Ru3La2Ge5 (Ibam) by r2SCAN+SOC (remark: The undoped crystal's own electrons and holes change the coefficient by 10 μV/K or more up to 10²¹ per cm³ at 300 K, up to 10²¹ at 600 K and up to 10²¹ at 900 K, and the second set's often at heavier doping and lower temperature too. Those values hang on the overlap, and on giving electrons and holes the same relaxation time. HSE06 gives these bands no gap) => Seebeck coefficient along a at zero doping and T = 300 K 36 uV/K, Seebeck coefficient along a at zero doping and T = 600 K 14 uV/K, Seebeck coefficient along a at zero doping and T = 900 K 12 uV/K, intrinsic b-axis thermopower at 300 K 13 uV/K, intrinsic b-axis thermopower at 600 K 14 uV/K, intrinsic b-axis thermopower at 900 K 12 uV/K
Ba2GaSnP (P21/m), at 600 K by r2SCAN+rVV10 => median group velocity of heat-carrying phonons along the direction of highest thermal conductivity 1.4 km s⁻¹, median lifetime of the phonons responsible for heat conduction along the easiest heat-flow direction 6.3 ps
CoMnZrHf (P4mm) by DFT (r2SCAN) => average Bader volume per Hf atom 15.7 Å3, average Bader volume per Zr atom 15.8 Å3, average Bader volume per Mn atom 18.9 Å3, average Bader volume per Co atom 18.3 Å3
Ge3As6S (P2_1/m) by r2SCAN+rVV10 => volume per atom 25 Å^3/atom
LiCa2NSe (P4/mmm) by DFT (r2SCAN) => energy above hull (E_hull) 0.0 meV atom⁻¹, cohesion energy 4.02 eV per atom, density 3.24 g/cm^3
Ag3F4 (P6_3/m) by DFT (r2SCAN) => logarithmic volume derivative of the magnetic moment 0.10, K 65.9 GPa
Pt7LaSb2P2 (I4/mmm) by DFT (r2SCAN) => Sb 5s electron count per atom (filled states) 1.8, occupied Sb 5s band center relative to the Fermi level -9.25 eV, Sb 5p electron count per atom (filled states) 3.1, occupied Sb 5p band center relative to the Fermi level -3.42 eV, P 3p electron count per atom (filled states) 3.4, occupied P 3p band center relative to the Fermi level -5.35 eV
InScZnTe3 (P2_1/m) by r2SCAN+rVV10 => shortest Zn–Te bond length 2.61 Å, shortest Sc–Te bond length 2.89 Å, shortest In–Te bond length 3.27 Å
Ir2W3Ta (Cmmm) by r2SCAN+rVV10 => E_form -0.2 eV per atom
CuYOSe (P4/nmm), fluorine dopant on a selenium site (F_Se), at the allowed chemical potentials that minimize its formation energy by r2SCAN with HSE06 band edges (remark: further charges may be stable) => formation energy for EF in the middle of the band gap 2.45 eV
TaLi3SSe3 (R3m) by SevenNet-0 (machine-learned potential) => E_form -1.1 eV per atom
SrBa8B6N12 (Pm-3m) by DFT (r2SCAN) => Ba 5p electron count per atom (filled states) 6.0, Ba 5p-band center vs. VBM (occupied states) -11.92 eV, B 2p electron count per atom (filled states) 1.6, B 2p-band center vs. VBM (occupied states) -2.85 eV, N 2p electron count per atom (filled states) 4.5, N 2p-band center vs. VBM (occupied states) -2.08 eV